lead mercury bromide PbHgBr4 (space group #12); r2SCAN+rVV10 shifted to the HSE06 gap; refractive index at long wavelengths 2.20; electronic permittivity 4.85; refractive index at 589 nm 2.32; birefringence at long wavelengths 0.077; birefringence at 589 nm 0.082; onset of direct absorption at 1 per μm 3.14 eV
eitelite Na2MgC2O6 (01-15), O termination above O and O, from the bulk band edges; r²SCAN; surface ionization energy 6.4 eV
chalcopyrite-type LiPN2; TASK; computed excess of the least direct gap over the band gap in TASK 0.90 eV
Sr4Ga2Si5 (space group P2/m); r²SCAN; interband ε2 (0.5 eV) 24; interband ε2 (0.75 eV) 23; interband ε2 (1 eV) 21; interband ε2 (1.25 eV) 19; interband ε2 (1.5 eV) 18; interband ε2 (2 eV) 15